Within r2SCAN+SOC, Ir2Pd3RuSi3 in Amm2 is found to have a cell volume V (18 atoms) of 253.4 Å³. Within r²SCAN, Y5Ir3 in P4/ncc is found to have a cell volume V (32 atoms) of 756.5 Å³. Within LDA, PbFe5Y12 in Immm is found to have a cell volume V (Z = 2) of 818.3 Å³ and a volume per atom of 22.73 Å³. Within HSE, MnCaSi2O6 in R-3 is found to have a cell volume V (hexagonal axes, Z = 3) of 383.9 Å³. InCrCo2 Heusler alloy was studied in r²SCAN, where its cell volume V (16 atoms) equals 218.6 Å³ and its volume per atom equals 13.66 Å³. Cu2CdSnSe3Te in Cm was studied in GGA-PBEsol, where its cell volume V equals 404.6 Å³ and its number of atoms in the cell equals 16. Within r²SCAN, Cu3SiSe4 in I-42m is found to have a cell volume V of 328.2 Å³, a number of atoms in the cell of 16 and a volume per atom of 20.51 Å³. Within vdW-DF-cx, La2K2SSe3 in P3m1 is found to have a cell volume V of 247.5 Å³ and a number of formula units Z of 1. AlAu4Pt2 in I4/mmm was studied in r²SCAN, where its cell volume V (14 atoms) equals 227.6 Å³ and its volume per atom equals 16.26 Å³. TiSnSr2O6 in Pmm2 was studied in MACE-MPA-0 (machine-learned potential), where its cell volume V equals 131.3 Å³ and its number of formula units Z equals 1. Within r2SCAN+rVV10, PbLuO2F in Pnma is found to have a cell volume V of 312.4 Å³, a number of atoms in the cell of 20 and a volume per atom of 15.62 Å³. Within optB88-vdW, Al3GaAsSb3 in Pmm2 is found to have a cell volume V of 227.0 Å³, a number of atoms in the cell of 8 and a volume per atom of 28.37 Å³. Lu4O5Se in P-3m1 was studied in r2SCAN+rVV10, where its cell volume V equals 141.9 Å³ and its number of atoms in the cell equals 10. Cs2AuSb in Cmcm was studied in GGA-PBE, where its cell volume V (Z = 4) equals 706.2 Å³. V3B7 in C2/m was studied in r²SCAN, where its cell volume V equals 320.0 Å³ and its number of formula units Z equals 4. Within r²SCAN, NbMo3 in Cmcm is found to have a cell volume V of 258.8 Å³ and a number of formula units Z of 4. Within GGA-PBEsol, Sc2GeO5 in C2/c is found to have a cell volume V (96 atoms) of 1208 Å³ and a volume per atom of 12.59 Å³. CaGeP2 in I-42d was studied in r²SCAN, where its cell volume V (16 atoms) equals 369.1 Å³. Ca2CN2Cl2 in C2/m was studied in r²SCAN, where its cell volume V (14 atoms) equals 255.8 Å³. Y4GeS3 in I4/mmm was studied in r2SCAN+rVV10, where its cell volume V (16 atoms) equals 353.0 Å³. Within r2SCAN+rVV10, CaCl2-type CaBr2 is found to have a cell volume V of 192.5 Å³ and a number of atoms in the cell of 6. Within rev-vdW-DF2, Pb5Si3 in Cm is found to have a cell volume V of 539.2 Å³ and a number of atoms in the cell of 16. SrAl2O4 in P21/m was studied in SevenNet-0 (machine-learned potential), where its cell volume V (Z = 2) equals 160.3 Å³. Within SOGGA, BiIn2SbS6 in Pmn21 is found to have a cell volume V (Z = 2) of 459.4 Å³.